DFT results

SbVSe2Te2 (P2/m) by DFT-PBEsol → unit cell volume 153.8 Å³, number of formula units Z 1, volume per atom 25.63 Å³
Re₃VZrHf (P6₃mc, no. 186) by DFT-PBE → volume of the unit cell 206.1 Å³, number of atoms in the cell 12
AlGaCuLa (R3m, no. 160) by DFT (r2SCAN) → conventional cell volume (hexagonal axes, 12 atoms) 253.6 Å³
InTlSr₂Cl₆ (R3, no. 146) by vdW-DF-cx → unit cell volume (hexagonal axes) 985.7 Å³, number of atoms in the cell 30
WNbHfN₅ (Cmc2₁, no. 36) by DFT (r2SCAN) → unit-cell volume (32 atoms) 414.7 Å³
Sr₂SbSnP (P2₁/m, no. 11) by DFT (r2SCAN) → volume of the conventional unit cell 337.4 Å³, number of formula units Z 2, volume per atom 33.73 Å³
La₃O₂S (P3̄m1, no. 164) by hybrid DFT (HSE06) → unit-cell volume 116.2 Å³, number of formula units Z 1
cotunnite-type ZrO2 (Pnma) by DFT (r2SCAN) → unit cell volume (Z = 4) 121.4 Å³, volume per atom 10.11 Å³
In₂BP₃ (I4̄m2, no. 119) by PET-OMAD-S (machine-learned potential) → unit cell volume (12 atoms) 240.2 Å³
Mo₂VN₃ (P6₃mc, no. 186) by DFT (r2SCAN) → cell volume 114.0 Å³, number of formula units Z 2, volume per atom 9.500 Å³
tetragonal BiOBr (P4/nmm) by DFT (r2SCAN) → conventional cell volume (Z = 2) 131.6 Å³
titania (TiO₂) (Fd3̄m, no. 227) by rigid-ion Morse (force field) → cell volume V 558.6 Å³, number of formula units Z 8, volume per atom 23.28 Å³
scandium monogermanide (ScGe) (Fm3̄m, no. 225) by DFT-PBE → volume of the conventional unit cell (Z = 4) 169.5 Å³
ordered Hf₀.₅Zr₁.₅CrMn₃ (R3m, no. 160) by DFT-PBEsol → cell volume (hexagonal axes) 504.3 Å³, number of atoms in the cell 36
lead metastannate (PbSnO₃) (I4/mcm, no. 140) by DFT-PBEsol → unit cell volume (20 atoms) 268.9 Å³
Sb₈S₃ (P2₁/m, no. 11) by rev-vdW-DF2 → volume of the conventional unit cell 621.1 Å³, number of atoms in the cell 22, volume per atom 28.23 Å³